First-principles data

At the vdW-DF-cx level, beta-silicon carbide (uniaxial strain ε = -1% along [001]) shows a hole mass (harmonic mean over directions) of 0.502 m_e, an energy relative to the unstrained cell of 1.053 meV/atom and a uniaxial stress, positive in tension of -3.160 GPa. Measurements on unstrained SiC (3C, F-43m) find a hole mass of 0.45 m_e.

At the PBEsol level, a 2D sheet of ZrPI (+3% in-plane biaxial strain) (remark: doubtful) shows a hole mass (harmonic mean over directions) of 0.372 m_e.

According to LDA, tetragonal rutile tin dioxide ((001) biaxial strain, ε_∥ = -2.4%, ε_⊥ = 0) has a hole mass (harmonic mean over directions) of 1.384 m_e, an energy relative to the unstrained cell of 18.52 meV/atom and a mean in-plane stress, positive in tension of -11.24 GPa.

At the SCAN level, Sc3In3GaN7 in No. 160 ((0001)-plane biaxial strain: +0.75%) shows a hole mass (harmonic mean over directions) of 0.486 m_e.

According to PBEsol, rhombohedral perovskite potassium niobate (P = 4 GPa) (remark: doubtful) has a hole mass (harmonic mean over directions) of 1.435 m_e.

At the PBEsol level, ordered Hf0.5Zr0.5S2 in No. 164 (-4.5% strain along [1-100], no Poisson relaxation) shows a hole mass (harmonic mean over directions) of 0.310 m_e.

According to PBEsol, ordered Sn0.25Ge0.75Se2 in No. 81 has a hole mass (harmonic mean over directions) of 0.380 m_e.

According to PBEsol, ordered Ga0.5Al0.5P in No. 115 ((001)-plane biaxial strain: -2%) has a hole mass (harmonic mean over directions) of 0.272 m_e, a shear modulus (Hill average) of 49.09 GPa, a Young's modulus (Hill average) of 125.5 GPa, an elastic constant C11 of 173.6 GPa and an elastic constant C12 of 38.88 GPa.

According to GLLB-SC, CdHgZnTe3 in No. 44 ((001) biaxial strain, ε_∥ = +3%, ε_⊥ = 0) has a hole mass (harmonic mean over directions) of 0.084 m_e.

At the PBE level, zinc-blende ZnO (+2.4% strain along [110], no Poisson relaxation) shows a hole mass (harmonic mean over directions) of 0.323 m_e, an energy relative to the unstrained cell of 4.089 meV/atom and a uniaxial stress, positive in tension of 4.637 GPa. In experiments on unstrained ZnO (wurtzite, P63mc), the hole mass is 0.59 m_e (single value).

At the LDA level, Pb3MgSnS5 in No. 107 ((100) biaxial strain, ε_∥ = +3%, ε_⊥ = 0) (remark: doubtful: the gap is so narrow that the bands may be inverted) shows a hole mass (harmonic mean over directions) of 0.204 m_e.

According to PBE, Si2GeO6 in No. 21 (P = 5 GPa) (remark: doubtful) has a hole mass (harmonic mean over directions) of 2.747 m_e.